Task: estimate the DFT (r2SCAN) result for hexagonal ordered MnSb0.25As0.75 [#187].
Answer: G-modulus 38.1 GPa, Young's modulus 95.0 GPa, Poisson's ratio ν 0.25, mass per unit volume 6.36 g/cc, bulk modulus 62.1 GPa and universal anisotropy index A^U 0.40

Task: estimate the r²SCAN+rVV10 with HSE06 band edges result for antisite germanium on the silicon sublattice (Ge_{Si}) in monoclinic Ge2SiS4 [#14] (in the growth regime where the defect forms most readily).
Answer: defect formation energy with E_F halfway between the VBM and CBM 0.17 eV